Simulation summary

Crystal & Symmetry & Functional & Result \\
\hline
double perovskite ReFeMn2O6 & - & r2SCAN+U & electron band mass 2.50 m0 \\
Ga2TiS5 & Cmcm & r2SCAN+rVV10 & ρ 3.32 g/cc; E_hull (compound itself excluded from the hull) 54 meV atom⁻¹; E_coh per atom 4.32 eV per atom \\
monoclinic Ni2Y2Si2C & #12 & DFT (r2SCAN) & mean ε2 over 800–2500 nm (interband only, no Drude term) 26 \\
tetragonal Ga2Au2Sr(100) slab & #129 & DFT (r2SCAN) & surface energy 0.87 J/m² \\